1. Ca2FeGaO5 (space group Pnma), (100) surface, ending in 2 O over O: r²SCAN+U computed surface electronic gap 2.28 eV
2. Ti3Sn7O20 (space group Cmmm, No. 65), (010) surface, 5 O termination above Ti3Sn7O10: r2SCAN meta-GGA computed surface electronic gap 1.70 eV